Simulation summary

Cs2AuBr5 in I4mm / r2SCAN+rVV10 / formation energy relative to the convex hull 18 meV/atom / cohesive energy (E_coh) 2.76 eV atom⁻¹ / ρ_calc 4.82 g cm⁻³ / E_form (SOC) -1.164 eV atom⁻¹
Al2 Rb2 S10 Si3 in #43 / r2SCAN+rVV10 / NN Si–S separation 2.10 Å / NN Al–S separation 2.24 Å / NN Rb–S separation 3.37 Å
β-ZrMo₂O₈ (11-1) with a monoclinic Zn₂V₂O₇ (110) overlayer / r2SCAN+rVV10 with HSE06 band edges / barrier height for holes going from the film to the substrate 0.860 eV / barrier height for electrons going from the substrate to the film -0.0183 eV
Ba1 O8 Si2 Sr2 Zn1 in #164, (11-20) in-plane biaxial strain of -2.25%, no out-of-plane cell relaxation / r²SCAN / softest optical mode frequency at q = 0 (negative if unstable) 56.24 cm^-1 / ε_∞ (isotropic average) 3.303 / long-wavelength index of refraction (isotropic average) 1.817